Calculations on argon hopping between interstitial positions in ZrO2 (monoclinic, net charge 0) with RPA+ on r2SCAN's orbitals (remark: this method missed its lab check) yield an E_mig (within the (1 0 0) plane) of 2.46 eV.
Calculations on Hf migration by the interstitial mechanism in YF3 (space group Pnma) (orthorhombic, charge +4) with HSE06 (remark: The lowest form's or the saddle's largest moves, in the smaller cell and then in HSE06, add up to over 0.8 Å, so HSE06's value is less sure) yield a migration energy (Em) parallel to [0 1 0] of 1.58 eV.
Calculations on lithium hopping between interstitial positions in HfO2 (polar orthorhombic, singly positive) with RPA+ on r2SCAN's orbitals (remark: this method missed its lab check) yield an energy barrier to migration along [0 0 1] of 1.15 eV.
Calculations on Br migration by the interstitial mechanism in ZnO (wurtzite, charge +1) with RPA+ on HSE06's orbitals (remark: In r2SCAN a form with the displaced host atom further from the guest, or the host further rearranged, lies up to 0.2 eV below the lowest compact form; this method missed its lab check) yield an E_mig (within the (0 0 1) plane) of 0.62 eV.
With HSE06, we obtain for carbon hopping between interstitial positions in Al2O3 (space group No. 12) (θ-phase, doubly negative) a migration energy (Em) parallel to [0 1 0] of 1.46 eV.
Calculations on Al migration by the vacancy mechanism in TiO2 (space group I41/amd) (anatase, on Ti's site, paired with a vacancy of Ti, charge -5) with r2SCAN (remark: The guest and the vacancy have formal charges of one sign, so they may repel, and be kept together only by the definition) yield an E_mig within the (1 0 -1) plane of 2.32 eV, an energy at the top of the highest solute-atom jump of 2.32 eV and an upper bound to the energy barrier for migration in three dimensions of 2.63 eV.
Calculations on hafnium hopping between interstitial positions in WS2 (space group No. 194) (bulk 2H, net charge 0) with HSE06 (remark: In r2SCAN a form with the displaced host atom further from the guest, or the host further rearranged, lies up to 0.2 eV below the lowest compact form; If the spin changes on the way, to 2 unpaired electrons, the barrier in r2SCAN could be as low as 0.64 eV; If the spin changes on the way, to 2 unpaired electrons, the barrier in HSE06 could be as low as 0.69 eV) yield an E_mig within the (0 0 1) plane of 0.83 eV.
Calculations on nitrogen hopping between interstitial positions in SnO2 (rutile, singly positive, unpaired electrons: 2) with HSE06 (remark: If the spin changes on the way, to 0 unpaired electrons, the barrier in r2SCAN could be as low as 1.06 eV; If the spin changes on the way, to 0 unpaired electrons, the barrier in HSE06 could be as low as 1.03 eV; this method missed its lab check) yield an energy barrier to migration along [1 -1 0] of 1.74 eV.